HSE06 gives wurtzite AlN (space group P6$_{3}$mc) a computed band gap of 5.60 eV. In experiments on it, the band gap is 6.2 eV (adamantine, 300 K).
HSE06 gives orthorhombic RbNa$_{2}$Ge$_{2}$Br$_{7}$ (space group Imm2) a computed band gap of 1.89 eV.
PBEsol gives Ca4MgS5 (space group Immm) a computed band gap of 2.29 eV.
HISS gives tetragonal NiCu$_{4}$Ag$_{4}$ (space group I4/mmm) a computed band gap of 0.00 eV.
r2SCAN gives rhombohedral MnRu$_{2}$Sn (space group R-3m) (cell parameters taken from MnRu$_{2}$Ga) a computed band gap of 0.00 eV.
HISS predicts that tetragonal Sc$_{3}$Rh$_{2}$Pt (space group P4/mmm) (under biaxial strain of -2% in the (001) plane) has a computed band gap of 0.00 eV.
HSE06 gives tetragonal ordered Sc$_{0.75}$In$_{0.25}$N (space group P4/mmm) (uniaxial [001] strain of +1%) a computed band gap of 1.40 eV.
HSE06 gives monoclinic Zn$_{4}$MnTe$_{5}$ (space group Cm) a computed band gap of 2.49 eV.
HSE06 predicts that CuPdTeO6 (space group C2/c) has a computed band gap of 2.66 eV.
optB88-vdW gives rhombohedral Li$_{4}$NCl (space group R-3m) (under biaxial strain of -1.5% in the (10-10) plane) a computed band gap of 1.87 eV.
HSE06 gives tetragonal ScGaAlN$_{3}$ (space group I4mm) (uniaxially strained by +1.6% along [001], zero transverse strain) a computed band gap of 2.00 eV.
PBEsol gives Pb6S2Se3Te (space group C2/m) (remark: doubtful: the gap is so narrow that the bands may be crossed or inverted) a computed band gap of 0.14 eV.